Computed values

[r2SCAN] praseodymium rhenium osmium boride PrReOsB2 (F222, orthorhombic): unit-cell volume (40 atoms) = 615.6 Å³
[r2SCAN] scandium nickel platinum silicide Sc6Ni13Pt3Si7 (R3m, rhombohedral): unit-cell volume (hexagonal axes) = 1157 Å³, number of atoms in the cell = 87
[MS1] Sc3As2Te (P-3m1, trigonal): unit-cell volume (Z = 1) = 133.7 Å³, volume per atom = 22.29 Å³
[PBE] ErCu4Cd intermetallic (F-43m, cubic): unit-cell volume (Z = 4) = 372.7 Å³